First-principles data

Task: estimate the r2SCAN result for orthorhombic IrTlNa2F8 (Cmmm).
Answer: energy above hull 62 meV/atom, cohesive energy 3.74 eV/atom, density 5.73 g/cm³ and formation energy with spin-orbit coupling -2.211 eV/atom

Task: estimate the r2SCAN+rVV10 result for C11H17NO (C2).
Answer: energy above hull 135 meV/atom, cohesive energy 4.56 eV/atom and density 1.21 g/cm³

Task: estimate the r2SCAN+rVV10 result for orthorhombic Ge3Te2Se (Pmmn).
Answer: energy above hull 67 meV/atom, cohesive energy 3.38 eV/atom, density 6.06 g/cm³ and formation energy with spin-orbit coupling -0.054 eV/atom

Task: estimate the r2SCAN+U result for Fe3O2F2 (Pmma).
Answer: energy above hull 57 meV/atom and density 4.70 g/cm³

Q: What does r2SCAN+rVV10 give for Gd6NiCl10 (P-1)?
A: The energy above hull is 5 meV/atom, the cohesive energy is 4.75 eV/atom and the density is 4.84 g/cm³.

Task: estimate the r2SCAN+rVV10 result for LiReCl6 (C2/m).
Answer: energy above hull 27 meV/atom, cohesive energy 3.33 eV/atom, density 3.54 g/cm³ and formation energy with spin-orbit coupling -1.146 eV/atom

Q: What does r2SCAN+rVV10 give for monoclinic Ag2BaGeSe2S2 (C2)?
A: The energy above hull is 4 meV/atom, the cohesive energy is 3.91 eV/atom and the density is 5.41 g/cm³.

Task: estimate the r2SCAN result for rhombohedral PtMgSr3O6 (R-3c).
Answer: energy above hull 0.0 meV/atom, cohesive energy 5.21 eV/atom, density 6.45 g/cm³ and formation energy with spin-orbit coupling -2.501 eV/atom